First-principles data

| Crystal | Space group | Functional | Density of states within about 0.4 eV of the Fermi level [states/eV per atom] |
|---|---|---|---|
| orthorhombic CaRuGa2 | Pnma | PBEsol | 0.509 |
| monoclinic ordered Ta0.25Nb0.75As0.5P0.5 | C2 | PBEsol | 0.245 |